With r2SCAN, we obtain for Sr3P2Se8 (P1) a cell volume V of 395.8 Å³ and a number of formula units Z of 1. Calculations on Ba2La2O5 (P4/mmm) with TM yield a cell volume V (9 atoms) of 182.5 Å³. With r2SCAN, we obtain for LiCuNbO4 (C2/c) a cell volume V of 318.9 Å³ and a number of atoms in the cell of 28. Calculations on CaMg2CdO4 (Cmmm) with r2SCAN yield a cell volume V (Z = 2) of 186.6 Å³ and a volume per atom of 11.66 Å³. With HSE06+D3(BJ), we obtain for matlockite-type BiOBr a cell volume V of 119.9 Å³, a number of atoms in the cell of 6 and a volume per atom of 19.98 Å³. Calculations on K2TaNbO6 (Pm) with MACE-MPA-0 (machine-learned potential) yield a cell volume V (10 atoms) of 134.1 Å³. Calculations on InTlBr6 (R-3) with r2SCAN yield a cell volume V (hexagonal axes, 24 atoms) of 739.4 Å³ and a volume per atom of 30.81 Å³. With PET-OMat-S (machine-learned potential), we obtain for Al2NP (Pmc21) a cell volume V of 120.0 Å³ and a number of formula units Z of 2.